| Formula | Space group | System | lab value | Functional | Remark | Result |
|---|---|---|---|---|---|---|
| TaVO₅ (tantalum vanadium oxide) | P4/n, no. 85 | - | - | DFT (r2SCAN) | - | net spin moment 0.00 Bohr magnetons per atom |
| VWRu₂Ni₄Si₁₀ | C2, no. 5 | - | - | DFT (r2SCAN) | - | lattice parameter a 5.523 angstrom; lattice constant b 16.50 angstrom; c 5.521 angstrom; mass density 6.288 g/cm^3; mean nearest-neighbor separation 2.352 angstrom; cell angle beta (conventional cell) 90.64 deg |
| ordered Zr₀.₇₅Ti₀.₂₅Zn₂ | R3m, no. 160 | - | - | DFT (r2SCAN) | - | number of 4d electrons per zirconium atom in filled states 3.6; centroid of the occupied Zr 4d PDOS (E_F = 0) -1.70 eV; number of 3d electrons per titanium atom in filled states 3.1; centroid of the occupied Ti 3d PDOS (E_F = 0) -1.21 eV; number of 3d electrons per zinc atom in filled states 9.9; centroid of the occupied Zn 3d PDOS (E_F = 0) -7.45 eV |
| Mn-Fe compound Mn₅Fe | C2/m, no. 12 | - | - | DFT (r2SCAN) | - | single-crystal elastic constant C44 100 GPa; single-crystal elastic constant C55 62.9 GPa; single-crystal elastic constant C66 102 GPa; single-crystal elastic constant C15 -22.2 GPa; single-crystal elastic constant C25 5.6 GPa; single-crystal elastic constant C35 6.0 GPa |
| GdZn₃N₃ (gadolinium zinc nitride) | P6₃/mmc, no. 194 | - | - | DFT (r2SCAN) | - | calculated minimum direct energy gap 0.92 eV |
| Sr-Ag-Ga compound Sr₂AgGa₂ | C2/m, no. 12 | - | - | DFT (r2SCAN) | - | formation enthalpy -0.42 eV atom⁻¹ |
| Ba₄Sc₃TcO₁₂ (barium scandium technetium oxide) | R3̄m, no. 166 | - | - | DFT (r2SCAN) | - | net spin moment 0.00 Bohr magnetons per atom |
| Hf₃GeO₈ | P4̄3m, no. 215 | Ge on the Hf site | - | hybrid DFT (HSE06) | - | charge-state transition level (2+/0) referenced to the VBM 0.79 eV; charge-state transition level (2+/0) under the CBM 5.31 eV; charge-state transition level (0/2−) referenced to the VBM 3.92 eV; charge-state transition level (0/2−) under the CBM 2.18 eV |
| Ce2Cr2Si2C | C2/m | - | - | DFT (r2SCAN) | - | average Bader volume per Ce atom 20.4 Å^3; average Bader volume per Cr atom 13.0 Å^3; average Bader volume per Si atom 22.3 Å^3; average Bader volume per C atom 14.6 Å^3 |
| ordered Ta₀.₅Nb₀.₅FeCoGa | P4̄m2, no. 115 | - | - | DFT (PBEsol) | - | E_mix (ref. NbFeCoGa and TaFeCoGa, both F4̄3m) -0.092 meV per atom |
| Ni-Ag-Cu-Al compound NiAgCu₄Al₂ | R3m, no. 160 | - | - | DFT (PBEsol) | - | density of states within about 0.4 eV of the Fermi energy 0.301 states/eV per atom |
| Fe-Ni compound Fe₂Ni₅ | C2/c, no. 15 | (110)-oriented surface, slab thickness = 8.0 Å | - | hybrid DFT (HSE06) | - | density of states within about 0.2 eV of the Fermi energy 0.244 states/eV per atom; near-E_F spin polarization 0.75 %; maximum local spin moment 3.406 Bohr magnetons |
| Sr₃Al₂O₆ (strontium aluminum oxide) | I4/mmm, no. 139 | - | - | PBE0 | - | ε(0) 12.5 |
| LuMn4Al8 | I4/mmm | - | - | DFT (r2SCAN) | - | average Bader volume per Lu atom 15.2 Å^3; average Bader volume per Mn atom 18.7 Å^3; average Bader volume per Al atom 13.4 Å^3 |
| gadolinite (Y₂Be₂FeSi₂O₁₀) | - | - | - | r²SCAN+U and HSE06 | - | high-frequency dielectric constant ε_∞ 3.30; ε_ionic 7.03; refractive index 1.82; optical anisotropy Δn 0.038; sub-bandgap reflectance 0.084; high-frequency polarizability α_∞ 18.3 Å³ per formula unit |
| Y₄PtTe₂Se | P2/m, no. 10 | - | - | r²SCAN+rVV10 | - | Fermi-level density of states g(E_F) in the presence of SOC 0.49 per eV per atom |
| Ta₄GeC₂P | P6̄m2, no. 187 | - | - | DFT (PBEsol) | - | bulk modulus K 241 GPa |
| InAs0.8125P0.1875/In0.625Al0.0625Ga0.3125As on InAs0.8125P0.1875(001) | - | - | - | HSE06 + SOC | - | conduction band offset (In₀.₆₂₅Al₀.₀₆₂₅Ga₀.₃₁₂₅As relative to InAs₀.₈₁₂₅P₀.₁₈₇₅) 0.019 eV; valence band offset (InAs₀.₈₁₂₅P₀.₁₈₇₅ relative to In₀.₆₂₅Al₀.₀₆₂₅Ga₀.₃₁₂₅As) -0.110 eV; calculated energy gap of InAs₀.₈₁₂₅P₀.₁₈₇₅ 0.484 eV; calculated energy gap of In₀.₆₂₅Al₀.₀₆₂₅Ga₀.₃₁₂₅As 0.392 eV |
| Zn₃InAlO₆ (zinc indium aluminum oxide) | R3m, no. 160 | hole carriers | - | r²SCAN + SOC | - | 600 K Seebeck coefficient when doped to 1e+18 carriers per cubic centimeter 698 μV K⁻¹; 600 K Seebeck coefficient when doped to 1e+19 carriers per cubic centimeter 500 μV K⁻¹; 600 K Seebeck coefficient when doped to 1e+20 carriers per cubic centimeter 302 μV K⁻¹; 600 K Seebeck coefficient when doped to 1e+21 carriers per cubic centimeter 113 μV K⁻¹ |
| Tm-Pd-In compound TmPdIn | P6̄2m, no. 189 | - | - | DFT (r2SCAN) | - | superconducting Tc at mu* = 0.10 in the absence of 4f moments 2.5 K; superconducting Tc at mu* = 0.16 in the absence of 4f moments 1.1 K |
| CeVO₄ (cerium vanadium oxide) | I4₁/amd, no. 141 | - | - | revPBE+D3 | - | effective isotropic shear modulus μ 39.2 GPa; polycrystalline Young's modulus E 105 GPa; isotropic transverse contraction ratio 0.334; elastic stiffness constant C11 194 GPa; elastic stiffness constant C12 24.2 GPa; elastic stiffness constant C13 67.3 GPa |
| Rh-Pd-Ga compound Rh₃PdGa₂ | P3̄m1, no. 164 | - | - | DFT (r2SCAN) | - | lowest zone-center optical phonon frequency (negative if imaginary) 109.4 1/cm |
| V2OF5 | P1 | - | - | r²SCAN+U | - | V/N 12.5 A^3/atom |
| Mg2SeS | P3m1 | 1 + 1 superlattice | - | DFT (r2SCAN) | - | V/N 24.3 A^3/atom |
| Ag-Zn-In compound Ag₄Zn₃In | Immm, no. 71 | - | - | DFT (r2SCAN) | - | number of 5p electrons per indium atom in filled states 2.9; centroid of the occupied In 5p PDOS (E_F = 0) -3.72 eV |
| Y₂Ge₂O₇(001) with a MgAu(100) overlayer, coincidence cell 2 | - | - | - | r²SCAN+rVV10 | - | minimum distance across the interface d_min 1.94 angstrom |
| Sr₃BiI₃ (strontium bismuth iodide) | Pm3̄m, no. 221 | - | - | r²SCAN+rVV10 | - | CBM effective mass 0.43 m_0 |
| Zr2S | P-3m1 | Se substituting for S, 1 in 9 | - | DFT-LDA | doubtful: it includes the strain energy of another functional's geometry | substitution energy E_sub 1.37 eV |
| ordered CaSe₀.₅S₀.₅ | R3̄m, no. 166 | - | - | DFT (r2SCAN) | - | ∂E_g/∂p -42.5 meV/GPa; calculated dE_g/d ln V 2.40 eV; calculated dE_g^dir/d ln V 1.41 eV; bulk modulus 56.4 GPa |
| rhombohedral Bi2Te3 | R-3m | - | thermal conductivity 1.6 W/(m K) (298 K, lattice part), thermal conductivity 0.015 W/(cm K) (in the basal plane, 298 K) | r²SCAN+D3(BJ) | - | lowest zone-center optical phonon frequency (negative if imaginary) 38.56 1/cm; lattice thermal conductivity (κ_xx + κ_yy + κ_zz)/3 at 300 K 1.654 W/(m·K); κ_L perpendicular to c at 300 K 2.176 W/(m·K); mean phonon thermal conductivity κ_ph at 300 K, excluding phonon-isotope scattering 1.663 W/(m·K) |
| Ba₂HgO₃ (barium mercury oxide) | R3̄m, no. 166 | - | - | DFT (PBEsol) | - | calculated smallest direct gap 2.274 eV |
| InGa3O6 | Cm | Mg on Ga's site, site 2a at 0.49 0 0.52 | - | hybrid DFT (HSE06) | The perfect crystal gains by a distortion that a defect or a carrier set off in another calculation, so it is probably unstable at 0 K, and these numbers are for the undistorted form | charge-state transition level (0/−) referenced to the VBM 1.29 eV; charge-state transition level (0/−) under the CBM 2.06 eV |